Simulation summary

Measurements on Rh3Sn2S2 (R-3m) find a density of 8.243 g/cm³ (trigonal, X-ray density). r2SCAN meta-GGA gives shandite Rh3Sn2S2 [R-3m] an E_above_hull of 15 meV atom⁻¹, an E_coh of 4.66 eV per atom, a N(EF) of 0.53 per eV per atom, a γ_band of 8.75 mJ/(mol K²), a ρ_calc of 8.14 g/cm^3 and a formation energy with SOC of -0.546 eV per atom.
r2SCAN meta-GGA predicts that La8CoNi2Rh [P2/m] has an E_above_hull of 70 meV atom⁻¹, an E_coh of 4.45 eV per atom, a N(EF) of 0.78 per eV per atom, a γ_band of 22.1 mJ/(mol K²) and a ρ_calc of 6.25 g/cm^3.
r²SCAN+rVV10 gives MgInAs [R-3m] an E_above_hull of 134 meV atom⁻¹, an E_coh of 2.89 eV per atom, a N(EF) of 0.17 per eV per atom, a γ_band of 1.20 mJ/(mol K²) and a ρ_calc of 4.73 g/cm^3.
r2SCAN meta-GGA gives Sc2PtSi2 [C2/m] an E_above_hull of 33 meV atom⁻¹, an E_coh of 5.70 eV per atom, a N(EF) of 0.50 per eV per atom, a γ_band of 5.85 mJ/(mol K²), a ρ_calc of 6.54 g/cm^3 and a formation energy with SOC of -1.084 eV per atom.
r2SCAN meta-GGA predicts that CuZn5 [Pmma] has an E_above_hull of 8 meV atom⁻¹, an E_coh of 1.93 eV per atom, a N(EF) of 0.17 per eV per atom, a γ_band of 2.40 mJ/(mol K²) and a ρ_calc of 8.05 g/cm^3.
r2SCAN meta-GGA gives HfAl7 [Fm-3m] an E_above_hull of 72 meV atom⁻¹, an E_coh of 4.09 eV per atom, a N(EF) of 0.50 per eV per atom, a γ_band of 9.52 mJ/(mol K²), a ρ_calc of 4.59 g/cm^3 and a formation energy with SOC of -0.148 eV per atom.
r2SCAN meta-GGA gives BaPt2In [R-3m] an E_above_hull of 27 meV atom⁻¹, an E_coh of 4.74 eV per atom, a N(EF) of 0.37 per eV per atom, a γ_band of 3.52 mJ/(mol K²), a ρ_calc of 10.29 g/cm^3 and a formation energy with SOC of -0.749 eV per atom.
r2SCAN meta-GGA predicts that Ir2FeGa [Fm-3m] has an E_above_hull of 0.0 meV atom⁻¹, an E_coh of 5.79 eV per atom, a N(EF) of 0.52 per eV per atom, a γ_band of 4.92 mJ/(mol K²), a ρ_calc of 15.47 g/cm^3 and a formation energy with SOC of -0.329 eV per atom.